[r2SCAN+D4] rhombohedral Li2CdC2O6 [R-3]: density = 3.66 g/cm³, energy above competing phases = 30 meV/atom
[PBE+D3(BJ)] monoclinic ordered Sb2Se0.5Te2.5 [C2/m], freestanding sheet, 1 layer: cleavage energy = 0.46 J/m2
[DFT (PBEsol)] AlNb2C MAX phase [P6_3/mmc]: energy of formation = -0.59 eV/atom
[HSE06 hybrid DFT] tetragonal beryllium sulfide (BeS) [P4_2/mnm]: computed band gap = 4.28 eV; vs measured: BeS (F-43m): band gap = 5.5 eV
[PBE-D3(BJ)] ATS-type AlPO4 at 290 K and 8 bar: energy above the quartz form = 10.2 kJ/mol per T
[DFT (PBE)] CuAu-ordered GaAs0.5P0.5: hole mass (harmonic mean over directions) = 0.144 m_e
[r2SCAN meta-GGA] B2 TiRu [Pm-3m]: density = 8.58 g/cm³, cohesive energy = 6.33 eV/atom, states at Fermi level = 0.23 per eV per atom
[Tersoff (force field)] zinc-blende Si0.5Ge0.5, -1.6% biaxial strain in the (001) plane: lowest optical phonon at the zone centre (negative if imaginary) = 447.7 cm⁻¹
[r2SCAN meta-GGA] LiCoAs [Pnma]: density = 5.76 g/cm³, energy above competing phases = 13 meV/atom, cohesive energy = 3.51 eV/atom, states at Fermi level = 0.51 per eV per atom
[r2SCAN+U] rhombohedral WCrCl6 [R3]: density = 3.73 g/cm³, energy above competing phases = 1 meV/atom
[DFT (PBEsol)] tetragonal Pd2CoFe9 [P4/mmm]: lattice constant a = 3.996 Å, lattice constant c = 8.972 Å, density = 8.976 g/cm³, mean distance to the nearest neighbour = 2.474 Å, shortest distance from Pd to its first shell of neighbours = 2.517 Å, longest distance from Pd to its first shell of neighbours = 3.155 Å
[HSE06 hybrid DFT] CaIrO3-type Al2O3 [Cmcm]: computed band gap = 6.55 eV; vs measured: Al2O3 (phase not stated): band gap = 8.86 eV (perpendicular)
[r2SCAN+rVV10] trigonal PtRb2C2 [P-3m1]: net moment = 0.00 μB/atom
[r2SCAN meta-GGA] cubic ordered YMg0.5Cd0.5 [Fm-3m], no spin: energy of formation = -0.25 eV/atom
[HSE06 hybrid DFT] monoclinic Be3B2O6 [C2]: computed least direct gap = 8.32 eV
[r2SCAN+U] Cs2LiCrF6 [Fm-3m]: density = 4.68 g/cm³